Task: estimate the r2SCAN result for InMoNb2 (space group P4/mmm, #123).
Answer: field gradient Vzz (Nb) -2.65 ×10²¹ V/m², field gradient's asymmetry (Nb) 0.00, quadrupole coupling size (Nb) 20.5 MHz, highest NQR line (Nb) 3.42 MHz, field gradient Vzz (Mo) 7.99 ×10²¹ V/m² and field gradient's asymmetry (Mo) 0.00

Q: What does r2SCAN give for Ga3LaSc (space group Cmcm, #63)?
A: The field gradient Vzz (La) is -3.83 ×10²¹ V/m², the field gradient's asymmetry (La) is 0.60, the quadrupole coupling size (La) is 19.1 MHz, the highest NQR line (La) is 3.93 MHz, the field gradient Vzz (Sc) is -2.18 ×10²¹ V/m² and the field gradient's asymmetry (Sc) is 0.10.

Task: estimate the r2SCAN result for AgPt4 (space group Immm, #71).
Answer: field gradient Vzz (Ag) 2.56 ×10²¹ V/m² and field gradient's asymmetry (Ag) 0.60

Task: estimate the r2SCAN+rVV10 result for BaMgSnTe3 (space group P21/m).
Answer: field gradient Vzz (Ba) 3.09 ×10²¹ V/m², field gradient's asymmetry (Ba) 0.38, quadrupole coupling size (Ba) 17.6 MHz, highest NQR line (Ba) 9.03 MHz, field gradient Vzz (Mg) -0.69 ×10²¹ V/m² and field gradient's asymmetry (Mg) 0.74

Q: What does r2SCAN give for AsC2Hf4Te (space group P-6m2, #187)?
A: The field gradient Vzz (C) is 0.13 ×10²¹ V/m², the field gradient's asymmetry (C) is 0.00, the field gradient Vzz (As) is -1.45 ×10²¹ V/m², the field gradient's asymmetry (As) is 0.00, the quadrupole coupling size (As) is 10.9 MHz and the highest NQR line (As) is 5.46 MHz.

Task: estimate the r2SCAN result for AlYZn3 (space group I4mm, #107).
Answer: field gradient Vzz (Y) 3.95 ×10²¹ V/m², field gradient's asymmetry (Y) 0.00, field gradient Vzz (Al) 0.33 ×10²¹ V/m², field gradient's asymmetry (Al) 0.00, quadrupole coupling size (Al) 1.18 MHz and highest NQR line (Al) 0.354 MHz

Task: estimate the r2SCAN result for ordered TlHg0.5Cd0.5F3 (space group C2/m, #12).
Answer: field gradient Vzz (Tl) -3.46 ×10²¹ V/m², field gradient's asymmetry (Tl) 0.49, field gradient Vzz (Cd) -1.50 ×10²¹ V/m² and field gradient's asymmetry (Cd) 0.33

Q: What does r2SCAN+rVV10 give for La4SBr5 (space group C2/m)?
A: The field gradient Vzz (S) is 1.46 ×10²¹ V/m², the field gradient's asymmetry (S) is 0.25, the quadrupole coupling size (S) is 2.45 MHz and the highest NQR line (S) is 1.24 MHz.

Q: What does r2SCAN give for HfNi2Sb (space group P63/mmc, #194)?
A: The field gradient Vzz (Ni) is -3.10 ×10²¹ V/m², the field gradient's asymmetry (Ni) is 0.00, the quadrupole coupling size (Ni) is 12.1 MHz, the highest NQR line (Ni) is 6.07 MHz, the field gradient Vzz (Hf) is -5.13 ×10²¹ V/m² and the field gradient's asymmetry (Hf) is 0.00.

Q: What does r2SCAN+rVV10 give for Ba2Bi2In (space group P4/mbm, #127)?
A: The field gradient Vzz (Ba) is 3.87 ×10²¹ V/m², the field gradient's asymmetry (Ba) is 0.00, the quadrupole coupling size (Ba) is 22.1 MHz, the highest NQR line (Ba) is 11.0 MHz, the field gradient Vzz (In) is -9.96 ×10²¹ V/m² and the field gradient's asymmetry (In) is 0.00.

Task: estimate the r2SCAN+rVV10 result for Rb2LaBiTe4 (space group P2/m).
Answer: field gradient Vzz (La) 2.70 ×10²¹ V/m², field gradient's asymmetry (La) 0.36, quadrupole coupling size (La) 13.4 MHz, highest NQR line (La) 2.84 MHz, field gradient Vzz (Bi) 6.32 ×10²¹ V/m² and field gradient's asymmetry (Bi) 0.72

Task: estimate the r2SCAN result for CrHf3Pt12 (space group P4/mmm, #123).
Answer: field gradient Vzz (Cr) -2.08 ×10²¹ V/m², field gradient's asymmetry (Cr) 0.00, quadrupole coupling size (Cr) 7.53 MHz and highest NQR line (Cr) 3.76 MHz

Task: estimate the r2SCAN result for Pd12WZn3 (space group P4/mmm, #123).
Answer: field gradient Vzz (W) 1.90 ×10²¹ V/m² and field gradient's asymmetry (W) 0.00

Task: estimate the r2SCAN+U result for Co3FeO8 (space group Cc, #9).
Answer: field gradient Vzz (Fe) -1.77 ×10²¹ V/m² and field gradient's asymmetry (Fe) 0.29

Q: What does r2SCAN give for B5CaLaO10 (space group P21/c, #14)?
A: The field gradient Vzz (Ca) is 3.24 ×10²¹ V/m², the field gradient's asymmetry (Ca) is 0.79, the quadrupole coupling size (Ca) is 3.20 MHz, the highest NQR line (Ca) is 0.639 MHz, the field gradient Vzz (La) is -11.6 ×10²¹ V/m² and the field gradient's asymmetry (La) is 0.95.

Task: estimate the r2SCAN result for Ir2VZn2 (space group Cmmm, #65).
Answer: field gradient Vzz (V) 0.96 ×10²¹ V/m², field gradient's asymmetry (V) 0.46, quadrupole coupling size (V) 1.21 MHz, highest NQR line (V) 0.253 MHz, field gradient Vzz (Zn) 1.27 ×10²¹ V/m² and field gradient's asymmetry (Zn) 0.61